First-principles data

Mg3Ag in Pmmn by r2SCAN → Mg–Ag nearest-neighbor distance 2.97 Å, shortest Mg–Mg distance 2.97 Å
Hf6CoGa2 in P-62m, No. 189 by r2SCAN → Hf–Co nearest-neighbor distance 2.54 Å, Hf–Ga nearest-neighbor distance 2.88 Å
TiIr3B4 in P63/m by r2SCAN → shortest B–B distance 1.73 Å, Ir–B nearest-neighbor distance 2.10 Å, Ti–B nearest-neighbor distance 2.53 Å
La3ZnGaSe7 in P63, No. 173 by r²SCAN+rVV10 → Ga–Se nearest-neighbor distance 2.37 Å, Zn–Se nearest-neighbor distance 2.37 Å, La–Se nearest-neighbor distance 2.98 Å
YSc2Te in Cmcm, No. 63 by r²SCAN+rVV10 → Sc–Te nearest-neighbor distance 2.94 Å, Y–Te nearest-neighbor distance 3.14 Å
AgScSnSeS2 in Cmcm, No. 63 by r2SCAN → Ag–S nearest-neighbor distance 2.44 Å, Sc–S nearest-neighbor distance 2.60 Å, Sc–Se nearest-neighbor distance 2.67 Å, Sn–Se nearest-neighbor distance 2.72 Å
Hf3Zr3FeSn2 in P-62m, No. 189 by r2SCAN → Zr–Fe nearest-neighbor distance 2.61 Å, Hf–Sn nearest-neighbor distance 3.01 Å
Ba3OS2 in P-3m1, No. 164 by r²SCAN+rVV10 → Ba–O nearest-neighbor distance 2.87 Å, Ba–S nearest-neighbor distance 3.14 Å
K2CeBiS4 in P2/m, No. 10 by r²SCAN+rVV10 → Bi–S nearest-neighbor distance 2.84 Å, Ce–S nearest-neighbor distance 2.86 Å, K–S nearest-neighbor distance 3.18 Å
CoAuZn6 in C2/m, No. 12 by r2SCAN → Co–Zn nearest-neighbor distance 2.50 Å, shortest Zn–Zn distance 2.59 Å, Au–Zn nearest-neighbor distance 2.61 Å
CsDy2Cu3S5 in Cmcm, No. 63 by r2SCAN → Cu–S nearest-neighbor distance 2.22 Å, Dy–S nearest-neighbor distance 2.70 Å, Cs–S nearest-neighbor distance 3.40 Å
TiNi4Zn5 in P4/mmm, No. 123 by r2SCAN → Ni–Zn nearest-neighbor distance 2.47 Å, shortest Ti–Ti distance 2.76 Å
Zr4NiGe in P4/mcc, No. 124 by r2SCAN → shortest Ge–Ge distance 2.69 Å, shortest Ni–Ni distance 2.69 Å, Zr–Ni nearest-neighbor distance 2.76 Å
BaInF5 in C2/c, No. 15 by r2SCAN → In–F nearest-neighbor distance 2.02 Å, Ba–F nearest-neighbor distance 2.54 Å
PaHSI in R3m, No. 160 by r²SCAN+rVV10 → Pa–H nearest-neighbor distance 2.29 Å, Pa–S nearest-neighbor distance 2.73 Å, H–I nearest-neighbor distance 3.07 Å
CaLa2Ga2 in P4/mbm, No. 127 by r2SCAN → shortest Ga–Ga distance 2.66 Å, Ca–Ga nearest-neighbor distance 3.27 Å, La–Ga nearest-neighbor distance 3.28 Å
ZnW2O6 in Cc, No. 9 by r²SCAN+U → W–O nearest-neighbor distance 1.83 Å, Zn–O nearest-neighbor distance 1.93 Å
Ta2V4C3S3 in C2/c by r2SCAN → V–C nearest-neighbor distance 2.09 Å, Ta–C nearest-neighbor distance 2.12 Å, V–S nearest-neighbor distance 2.51 Å
ordered Sr0.5Ca0.5TiO3 in Pmc21, No. 26 by r2SCAN → Ti–O nearest-neighbor distance 1.88 Å, Ca–O nearest-neighbor distance 2.42 Å, Sr–O nearest-neighbor distance 2.48 Å
W5NiIr6 in Immm by r2SCAN → W–Ir nearest-neighbor distance 2.70 Å, Ni–Ir nearest-neighbor distance 2.71 Å
Nb2MoIr in P4/mmm by r2SCAN → Nb–Mo nearest-neighbor distance 2.76 Å, Nb–Ir nearest-neighbor distance 2.79 Å
Ni3S4 in C2/m by r2SCAN → Ni–S nearest-neighbor distance 2.27 Å
LiMo2O3(PO4)2 in P21/m by r²SCAN+U → P–O nearest-neighbor distance 1.50 Å, Mo–O nearest-neighbor distance 1.66 Å, Li–O nearest-neighbor distance 1.90 Å
CuCmO2 in R-3m, No. 166 by r2SCAN → Cu–O nearest-neighbor distance 1.80 Å, Cm–O nearest-neighbor distance 2.37 Å
Li2CaSi in Pmmn by r2SCAN → shortest Li–Li distance 2.57 Å, Li–Si nearest-neighbor distance 2.66 Å, Ca–Si nearest-neighbor distance 3.09 Å
Ca4BiAsN in Cmcm, No. 63 by r²SCAN+rVV10 → Ca–N nearest-neighbor distance 2.36 Å, Ca–As nearest-neighbor distance 3.11 Å, Ca–Bi nearest-neighbor distance 3.13 Å
Ba3Sb2O6 in C2/m by r2SCAN → Sb–O nearest-neighbor distance 1.99 Å, Ba–O nearest-neighbor distance 2.55 Å
Cu2FeAsO6 in P1, No. 1 by r²SCAN+U → As–O nearest-neighbor distance 1.80 Å, Cu–O nearest-neighbor distance 1.91 Å, Fe–O nearest-neighbor distance 1.93 Å
K3NaFeCl6 in C2/m by r²SCAN+U+rVV10 → Fe–Cl nearest-neighbor distance 2.50 Å, Na–Cl nearest-neighbor distance 2.74 Å, K–Cl nearest-neighbor distance 3.05 Å
Sr6Sb3As in P21/c by r²SCAN+rVV10 → Sr–As nearest-neighbor distance 3.02 Å, Sr–Sb nearest-neighbor distance 3.19 Å
LiScPtGe in F-43m, No. 216 by r2SCAN → Li–Ge nearest-neighbor distance 2.71 Å, Li–Sc nearest-neighbor distance 2.71 Å, Sc–Pt nearest-neighbor distance 2.71 Å
Ca8Cr3N8 in C2/m, No. 12 by r2SCAN → Cr–N nearest-neighbor distance 1.70 Å, Ca–N nearest-neighbor distance 2.37 Å